First-principles data

Within DFT (r2SCAN), VLaGe3 in P6_3/mmc, no. 194 is found to have an isochoric heat capacity (50 K) of 34.5 J/(mol K), an isochoric heat capacity (100 K) of 80.0 J/(mol K), an isochoric heat capacity (200 K) of 110.0 J/(mol K), an isochoric heat capacity (298 K) of 117.5 J/(mol K), an isochoric heat capacity (600 K) of 123.0 J/(mol K) and an isochoric heat capacity (1000 K) of 124.0 J/(mol K). Within DFT (r2SCAN), Mg2GaSbN4 in Pmn21 is found to have an isochoric heat capacity (50 K) of 14.4 J/(mol K), an isochoric heat capacity (100 K) of 48.0 J/(mol K), an isochoric heat capacity (200 K) of 105.6 J/(mol K), an isochoric heat capacity (298 K) of 141.6 J/(mol K), an isochoric heat capacity (600 K) of 181.6 J/(mol K) and an isochoric heat capacity (1000 K) of 192.8 J/(mol K). double perovskite InNaCs2Cl6 was studied in r2SCAN+rVV10, where its isochoric heat capacity (50 K) equals 116 J/(mol K), its isochoric heat capacity (100 K) equals 185 J/(mol K), its isochoric heat capacity (200 K) equals 228 J/(mol K), its isochoric heat capacity (298 K) equals 239 J/(mol K), its isochoric heat capacity (600 K) equals 247 J/(mol K) and its isochoric heat capacity (1000 K) equals 248 J/(mol K). Eu4OCl6 in P63mc was studied in r2SCAN+rVV10, where its isochoric heat capacity (50 K) equals 103 J/(mol K), its isochoric heat capacity (100 K) equals 189 J/(mol K), its isochoric heat capacity (200 K) equals 244 J/(mol K), its isochoric heat capacity (298 K) equals 260 J/(mol K), its isochoric heat capacity (600 K) equals 271 J/(mol K) and its isochoric heat capacity (1000 K) equals 273 J/(mol K). ScCsGeS3 in P2_1/m, no. 11 was studied in r2SCAN+rVV10, where its isochoric heat capacity (50 K) equals 43.8 J/(mol K), its isochoric heat capacity (100 K) equals 88.2 J/(mol K), its isochoric heat capacity (200 K) equals 126.6 J/(mol K), its isochoric heat capacity (298 K) equals 138.6 J/(mol K), its isochoric heat capacity (600 K) equals 146.4 J/(mol K) and its isochoric heat capacity (1000 K) equals 148.8 J/(mol K). IrCs4O4 in C2/m, no. 12 was studied in DFT (r2SCAN), where its isochoric heat capacity (50 K) equals 99.0 J/(mol K), its isochoric heat capacity (100 K) equals 144.0 J/(mol K), its isochoric heat capacity (200 K) equals 181.8 J/(mol K), its isochoric heat capacity (298 K) equals 198.9 J/(mol K), its isochoric heat capacity (600 K) equals 216.9 J/(mol K) and its isochoric heat capacity (1000 K) equals 221.4 J/(mol K). Al8Fe4La in I4/mmm, no. 139 was studied in DFT (r2SCAN), where its isochoric heat capacity (50 K) equals 38 J/(mol K), its isochoric heat capacity (100 K) equals 143 J/(mol K), its isochoric heat capacity (200 K) equals 254 J/(mol K), its isochoric heat capacity (298 K) equals 289 J/(mol K), its isochoric heat capacity (600 K) equals 315 J/(mol K) and its isochoric heat capacity (1000 K) equals 321 J/(mol K). Within r2SCAN+U, Ni(VO)2(PO4)2·4H2O in I4/m is found to have an isochoric heat capacity (50 K) of 46 J/(mol K), an isochoric heat capacity (100 K) of 140 J/(mol K), an isochoric heat capacity (200 K) of 284 J/(mol K), an isochoric heat capacity (298 K) of 375 J/(mol K), an isochoric heat capacity (600 K) of 510 J/(mol K) and an isochoric heat capacity (1000 K) of 575 J/(mol K). Within r2SCAN+U, VInCaF6 in P312, no. 149 is found to have an isochoric heat capacity (50 K) of 61.2 J/(mol K), an isochoric heat capacity (100 K) of 110.7 J/(mol K), an isochoric heat capacity (200 K) of 171.0 J/(mol K), an isochoric heat capacity (298 K) of 196.2 J/(mol K), an isochoric heat capacity (600 K) of 216.9 J/(mol K) and an isochoric heat capacity (1000 K) of 221.4 J/(mol K). NiBaF5 in P2_12_12_1, no. 19 was studied in r2SCAN+U, where its isochoric heat capacity (50 K) equals 32.9 J/(mol K), its isochoric heat capacity (100 K) equals 75.6 J/(mol K), its isochoric heat capacity (200 K) equals 126.0 J/(mol K), its isochoric heat capacity (298 K) equals 147.7 J/(mol K), its isochoric heat capacity (600 K) equals 166.6 J/(mol K) and its isochoric heat capacity (1000 K) equals 171.5 J/(mol K). SrGeO3 in P2_12_12_1, no. 19 was studied in DFT (r2SCAN), where its isochoric heat capacity (50 K) equals 22.0 J/(mol K), its isochoric heat capacity (100 K) equals 48.5 J/(mol K), its isochoric heat capacity (200 K) equals 79.5 J/(mol K), its isochoric heat capacity (298 K) equals 96.0 J/(mol K), its isochoric heat capacity (600 K) equals 115.0 J/(mol K) and its isochoric heat capacity (1000 K) equals 121.0 J/(mol K). Within DFT (r2SCAN), MnP-type RhSi is found to have an isochoric heat capacity (50 K) of 7.0 J/(mol K), an isochoric heat capacity (100 K) of 21.2 J/(mol K), an isochoric heat capacity (200 K) of 37.6 J/(mol K), an isochoric heat capacity (298 K) of 43.6 J/(mol K), an isochoric heat capacity (600 K) of 48.2 J/(mol K) and an isochoric heat capacity (1000 K) of 49.2 J/(mol K). GaScAg2S4 in I-4, no. 82 was studied in DFT (r2SCAN), where its isochoric heat capacity (50 K) equals 67.2 J/(mol K), its isochoric heat capacity (100 K) equals 115.2 J/(mol K), its isochoric heat capacity (200 K) equals 164.8 J/(mol K), its isochoric heat capacity (298 K) equals 181.6 J/(mol K), its isochoric heat capacity (600 K) equals 195.2 J/(mol K) and its isochoric heat capacity (1000 K) equals 197.6 J/(mol K). Within r2SCAN+rVV10, Cs3OBr in P63/mmc is found to have an isochoric heat capacity (50 K) of 80.0 J/(mol K), an isochoric heat capacity (100 K) of 103.5 J/(mol K), an isochoric heat capacity (200 K) of 117.5 J/(mol K), an isochoric heat capacity (298 K) of 121.0 J/(mol K), an isochoric heat capacity (600 K) of 124.0 J/(mol K) and an isochoric heat capacity (1000 K) of 124.5 J/(mol K). Within r2SCAN+U, CrAlMnO4 spinel in Imma, no. 74 is found to have an isochoric heat capacity (50 K) of 8.4 J/(mol K), an isochoric heat capacity (100 K) of 34.3 J/(mol K), an isochoric heat capacity (200 K) of 89.6 J/(mol K), an isochoric heat capacity (298 K) of 123.9 J/(mol K), an isochoric heat capacity (600 K) of 158.9 J/(mol K) and an isochoric heat capacity (1000 K) of 168.7 J/(mol K). Within DFT (r2SCAN), HfAg6F12 in R-3, no. 148 is found to have an isochoric heat capacity (50 K) of 173 J/(mol K), an isochoric heat capacity (100 K) of 300 J/(mol K), an isochoric heat capacity (200 K) of 401 J/(mol K), an isochoric heat capacity (298 K) of 435 J/(mol K), an isochoric heat capacity (600 K) of 464 J/(mol K) and an isochoric heat capacity (1000 K) of 469 J/(mol K). Within DFT (r2SCAN), VGaMg2O6 in R3, no. 146 is found to have an isochoric heat capacity (50 K) of 17 J/(mol K), an isochoric heat capacity (100 K) of 59 J/(mol K), an isochoric heat capacity (200 K) of 137 J/(mol K), an isochoric heat capacity (298 K) of 181 J/(mol K), an isochoric heat capacity (600 K) of 228 J/(mol K) and an isochoric heat capacity (1000 K) of 241 J/(mol K). Ti6Sr2O13 in C2/m, no. 12 was studied in r2SCAN+U, where its isochoric heat capacity (50 K) equals 61 J/(mol K), its isochoric heat capacity (100 K) equals 162 J/(mol K), its isochoric heat capacity (200 K) equals 317 J/(mol K), its isochoric heat capacity (298 K) equals 401 J/(mol K), its isochoric heat capacity (600 K) equals 485 J/(mol K) and its isochoric heat capacity (1000 K) equals 510 J/(mol K). Within r2SCAN+rVV10, InNaK2As2 in Ibam, no. 72 is found to have an isochoric heat capacity (50 K) of 63.0 J/(mol K), an isochoric heat capacity (100 K) of 113.4 J/(mol K), an isochoric heat capacity (200 K) of 138.6 J/(mol K), an isochoric heat capacity (298 K) of 144.6 J/(mol K), an isochoric heat capacity (600 K) of 148.2 J/(mol K) and an isochoric heat capacity (1000 K) of 149.4 J/(mol K). Zn2CdO3 in Cc, no. 9 was studied in DFT (r2SCAN), where its isochoric heat capacity (50 K) equals 30.6 J/(mol K), its isochoric heat capacity (100 K) equals 60.0 J/(mol K), its isochoric heat capacity (200 K) equals 101.4 J/(mol K), its isochoric heat capacity (298 K) equals 122.4 J/(mol K), its isochoric heat capacity (600 K) equals 141.6 J/(mol K) and its isochoric heat capacity (1000 K) equals 147.0 J/(mol K). AlIn2Sb3 in I-4m2, no. 119 was studied in r2SCAN+rVV10, where its isochoric heat capacity (50 K) equals 60.6 J/(mol K), its isochoric heat capacity (100 K) equals 104.4 J/(mol K), its isochoric heat capacity (200 K) equals 133.8 J/(mol K), its isochoric heat capacity (298 K) equals 142.2 J/(mol K), its isochoric heat capacity (600 K) equals 147.6 J/(mol K) and its isochoric heat capacity (1000 K) equals 148.8 J/(mol K). Th3P4 in I-43d, no. 220 was studied in DFT (r2SCAN), where its isochoric heat capacity (50 K) equals 48.3 J/(mol K), its isochoric heat capacity (100 K) equals 102.9 J/(mol K), its isochoric heat capacity (200 K) equals 149.1 J/(mol K), its isochoric heat capacity (298 K) equals 162.4 J/(mol K), its isochoric heat capacity (600 K) equals 171.5 J/(mol K) and its isochoric heat capacity (1000 K) equals 173.6 J/(mol K). Within DFT (r2SCAN), Li3PS4 in Pmn2_1, no. 31 is found to have an isochoric heat capacity (50 K) of 32.0 J/(mol K), an isochoric heat capacity (100 K) of 76.0 J/(mol K), an isochoric heat capacity (200 K) of 138.4 J/(mol K), an isochoric heat capacity (298 K) of 165.6 J/(mol K), an isochoric heat capacity (600 K) of 189.6 J/(mol K) and an isochoric heat capacity (1000 K) of 196.0 J/(mol K). Within DFT (r2SCAN), MnNi3S4 in P-43m, no. 215 is found to have an isochoric heat capacity (50 K) of 35.2 J/(mol K), an isochoric heat capacity (100 K) of 87.2 J/(mol K), an isochoric heat capacity (200 K) of 152.0 J/(mol K), an isochoric heat capacity (298 K) of 175.2 J/(mol K), an isochoric heat capacity (600 K) of 192.8 J/(mol K) and an isochoric heat capacity (1000 K) of 196.8 J/(mol K).